Computed values

r2SCAN+D4 gives AgHgOI in I212121 a net moment per formula unit of 0.00 μB.
r2SCANh gives MgZn7Ga16Ge8N32 in I-42m a magnetic moment of 0.00 μB/formula unit.
r²SCAN gives Nb2Mo2MnBeAlSi in P4/mbm a magnetic moment of 0.00 μB per formula unit.
r²SCAN predicts that the barium nitride Ba2N in P-3m1 has a magnetic moment of 0.00 μB per formula unit.
r2SCAN+rVV10 predicts that the zinc manganese indium sulfide ZnMnIn4S8 in Cm has a total magnetic moment of 0.00 μB/formula unit.
HSE gives the magnesium zinc oxide MgZn7O8 in Cm a magnetic moment of 0.00 μB/formula unit.
r²SCAN predicts that intermetallic SmMn6Sn6 in P6/mmm (remark: 4f moments left out; the magnetic order is undecided) has a magnetic moment per formula unit of 21.20 μB.
r2SCAN+U+rVV10 predicts that the tin vanadium oxide Sn2VO5 in P21/c has a net magnetic moment of 0.00 μB per formula unit.
r²SCAN predicts that the titanium arsenide Ti5As6 in C2/m has a magnetic moment per formula unit of 0.00 μB.
GGA-PBEsol gives intermetallic ScCo2Tl in Pmma (remark: the magnetic order is undecided) a total spin moment per formula unit of 2.18 μB.
GGA-PBEsol gives intermetallic CoNi2Fe in I-4m2 (remark: another spin order may be lower) a net magnetic moment of 5.38 μB/formula unit.
r²SCAN gives Al2SiO5 in Imm2 a total spin moment of 0.00 μB/formula unit.